Ge3SiO8 (C2/m); r2SCAN+D3(BJ); cell volume: 212.3 Å³; number of formula units Z: 2
Mo2S3Te (C2/m); HSE06+D3; cell volume (24 atoms): 470.0 Å³
Ti5HfC3N3 (Pm); GFN1-xTB (tight binding); cell volume (12 atoms): 117.7 Å³; volume per atom: 9.806 Å³
In3PAs2 (Imm2); PET-OMAD-S (machine-learned potential); cell volume: 327.0 Å³; number of formula units Z: 2
Pt4Ru2Sc3Zr3 (I4/mmm); PBEsol; cell volume: 415.4 Å³; number of atoms in the cell: 24; volume per atom: 17.31 Å³
rock-salt TiN (Fm-3m); PBE; cell volume (8 atoms): 76.65 Å³
Ti4Ta2Ge3C3 (C2/c); r2SCAN; cell volume (Z = 4): 649.0 Å³
ScBN2 (P3m1); r2SCAN; cell volume: 40.97 Å³; number of atoms in the cell: 4
VKTe3 (C222_1); r2SCAN; cell volume (20 atoms): 632.7 Å³; volume per atom: 31.63 Å³
InRbCs2Cl4 (P2/m); r2SCAN+rVV10; cell volume: 297.0 Å³; number of atoms in the cell: 8
In4Cu3Ti (P4/mmm); r2SCAN; cell volume (8 atoms): 139.2 Å³; volume per atom: 17.40 Å³
Zr3Sm2O9 (P-1); r2SCAN; cell volume (28 atoms): 360.1 Å³; volume per atom: 12.86 Å³
hollandite-type Mo4KO8 (I4/m); r2SCAN; cell volume: 292.2 Å³; number of atoms in the cell: 26
As3PS6 (Pm); rVV10; cell volume: 220.8 Å³; number of atoms in the cell: 10
Ta2Hf (P6/mmm); HSE06; cell volume (3 atoms): 59.88 Å³
NbHf4CN4 (R3m); r2SCAN; cell volume (hexagonal axes): 345.8 Å³; number of formula units Z: 3; volume per atom: 11.53 Å³
Mg4Sc5La (P4/mmm); r2SCAN; cell volume: 249.2 Å³; number of atoms in the cell: 10; volume per atom: 24.92 Å³
Ta2Si3Te (Cmcm); r2SCAN+rVV10; cell volume (24 atoms): 428.6 Å³
InBaSb (P4/nmm); r2SCAN+rVV10; cell volume: 238.4 Å³; number of formula units Z: 2
Sn4S5Se2Te (Cm); LDA; cell volume: 595.1 Å³; number of atoms in the cell: 24
Mo6Ti (C2/m); EAM (force field); cell volume: 222.1 Å³; number of atoms in the cell: 14
Cd3Mg7O10 (P4/mmm); r2SCAN; cell volume: 213.2 Å³; number of formula units Z: 1
Ti3ZrO8 (P2/m); r2SCAN; cell volume (12 atoms): 132.0 Å³
Li7O2I3 (I4/mmm); vdW-DF3-opt1; cell volume (Z = 2): 390.7 Å³; volume per atom: 16.28 Å³
AlAsS2Se2 (P-4); PBE+D3(BJ); cell volume (12 atoms): 312.0 Å³; volume per atom: 26.00 Å³
RuInNiLaO6 (P4_2); r2SCAN+U; cell volume (40 atoms): 469.6 Å³
Sn2Hg2Ag4SOTe6 (Cm); SevenNet-0 (machine-learned potential); cell volume (Z = 2): 1002 Å³
Pd2Mn3 (P4/mmm); PBEsol (remark: not the ground state; doubtful); cell volume: 136.3 Å³; number of formula units Z: 2; volume per atom: 13.63 Å³
Cu3GaY2O6 (C2/m); HSE06; cell volume: 331.8 Å³; number of formula units Z: 2; volume per atom: 13.83 Å³
Sn2Te2Se (Pnma); HSEsol; cell volume (Z = 4): 587.0 Å³
SnZrF6 (R-3); r2SCAN+U; cell volume (hexagonal axes, Z = 3): 493.0 Å³; volume per atom: 20.54 Å³
Ga4S4TeSe (Imm2); PET-OMAD-S (machine-learned potential); cell volume: 496.3 Å³; number of formula units Z: 2; volume per atom: 24.81 Å³